Calculated properties

| Formula | Symmetry | Case | Method | Remark | Result |
|---|---|---|---|---|---|
| Rb4Zr6CCl18 | C2/m | - | r²SCAN+rVV10 | - | electrons per atom (filled shells, Rb 4p) 6.0; band centre from the valence band top (filled shells, Rb 4p) -10.60 eV; electrons per atom (filled shells, Zr 4d) 2.8; electrons per atom (filled shells, C 2p) 3.3; band centre from the valence band top (filled shells, C 2p) -3.17 eV; electrons per atom (filled shells, Cl 3p) 5.5 |
| tetragonal Bi3La2O2Sr4 | #139 | - | r²SCAN+rVV10 | - | width of hyperbolic range 0.46 eV; mean interband ε2 from 800 to 2500 nm 1.5 |
| KBeAs | P-6m2 | - | PET-MAD-S 1.6+D3(BJ) (machine-learned potential) | - | elastic constant C44 21.07 GPa; Poisson's ratio (Hill average) 0.190; longitudinal speed of sound in a polycrystal 5.447 km/s; transverse speed of sound in a polycrystal 3.370 km/s; elastic Debye temperature 394.1 K |
| SrCdO2 | R-3m | - | r2SCAN | - | formation energy -2.10 eV/atom |
| orthorhombic ordered SrIn0.25Ga0.75 | #25 | - | r2SCAN | - | interband ε2 (3 eV) 6.8; interband ε2 (5 eV) 5.0 |
| a-Sn0.42Mg0.3Zr0.2Zn0.08O1.62 | - | - | r²SCAN+rVV10 | a learned potential made the glass | electronic dielectric constant 3.95; static dielectric constant 14.8 |
| monoclinic GeLa6S3Se2 | #12 | - | r²SCAN+rVV10 | - | elastic constant (C44) 79.8 GPa; elastic constant (C55) 33.8 GPa; elastic constant (C66) 28.9 GPa; elastic constant (C15) 23.8 GPa; elastic constant (C25) -12.3 GPa; elastic constant (C35) -10.7 GPa |
| orthorhombic B4CoFe2La2Pt | #21 | +0.75% axial strain in the [001] direction | vdW-DF3-opt1 | - | density of states within about 0.2 eV of the Fermi level 0.493 states/eV per atom |